First-principles data

With r2SCAN with HSE06 band edges, we obtain for the diamond(111)–Ga interface (remark: this method failed its lab check) an n-type barrier height of 4.34 eV and a p-type barrier height of 0.95 eV.

Calculations on hexagonal Tl(10-10) on top of orthorhombic Rh2O3(010) with r2SCAN+rVV10 yield a minimum interfacial distance of 2.42 Å and an interface dipole potential of -2.26 eV.

With PET-MAD-S 1.6+D3(BJ) (machine-learned potential), we obtain for Mg2PAt (I-42d) a bulk elastic modulus of 30 GPa.

Calculations on Mo9WNb2 (Immm) with PET-OMAD-S (machine-learned potential) yield a bulk elastic modulus of 245 GPa.

Calculations on AgLaSrTe3 (C2/m) with r2SCAN+rVV10 yield an effective mass of holes in the b direction of 0.22 m_0, a hole effective mass along c of 0.83 m_0 and a mh* normal to the bc plane of 8.5 m_0.

Calculations on Co4CrZr (F-43m) with r2SCAN+SOC yield a spin-only saturation magnetization μ₀M_s of 1.45 T.

With r2SCAN, we obtain for Sn3Ni2Cu4Sb3 (R32) (+3% biaxial strain parallel to (11-20)) (remark: doubtful) a strain energy per atom of 13.95 meV per atom.

With r2SCAN with HSE06 band edges, we obtain for a Se vacancy defect (Vac_Se) in Mg2SeS (R-3m) (remark: further charges may be stable) a luminescence band width at 300 K for capture of a hole by the defect with charge +1 of 0.53 eV.

With r2SCAN+U, we obtain for Ta2CrO6 (P21/c) a modulus of rigidity of 82.2 GPa, a Young's modulus E of 212 GPa, a Poisson's ratio of 0.29, a density ρ of 8.10 g/cm3, an incompressibility K of 169 GPa and a universal elastic anisotropy (AU) of 0.82.

With r2SCAN+rVV10 with dielectric-dependent hybrid r2SCAN band edges, we obtain for the tetragonal ZnGeAs2(100)/cubic AlAs(100) interface, fit 2 (remark: not checked against measurements) a valence band discontinuity ΔEv (positive if higher in ZnGeAs2) of 0.78 eV and a conduction band discontinuity ΔEc (positive if higher in ZnGeAs2) of -0.48 eV.

Calculations on Ga4SrBa (Immm) with r2SCAN yield a stiffness coefficient c44 of 27.1 GPa, a stiffness coefficient c55 of 26.5 GPa and a stiffness coefficient c66 of 38.9 GPa.

With r2SCAN+SOC, we obtain for Ag2SiTe3 (Cc) (remark: The undoped crystal's own electrons and holes change the coefficient by 10 μV/K or more up to 10¹⁸ per cm³ at 600 K and up to 10¹⁹ at 900 K, and the second set's often at heavier doping and lower temperature too. Those values hang on the gap, and on giving electrons and holes the same relaxation time. r2SCAN usually makes a gap too narrow. HSE06 gives these bands a gap of 0.94 eV) a 300 K undoped thermopower along the axis of third-highest σ of -771 μV/K, a 600 K undoped thermopower along the axis of third-highest σ of -282 μV/K and a 900 K undoped thermopower along the axis of third-highest σ of -115 μV/K.

Calculations on AlTi3N (130) (Cmcm) (Al termination above 3 Ti) with r2SCAN yield an azimuthally averaged tensile surface stress of 1.7 N/m.

With r2SCAN, we obtain for Ru3MgB4 (Cmcm) a density of states at the Fermi level of 0.37 per eV per atom.

With r2SCAN, we obtain for CuPd3Sr4 (Pmm2) a copper electric field gradient (Vzz) of 4.43 ×10²¹ V/m², a quadrupole asymmetry parameter for copper of 0.75, a size of the Cu NMR quadrupolar coupling CQ of 23.5 MHz and a highest Cu NQR frequency of 12.8 MHz.

With r2SCAN, we obtain for Zn2CdMgTe4 (I-42m) a hole Fröhlich mass of 0.55 m_0 and a Fröhlich effective mass for electrons of 0.14 m_0.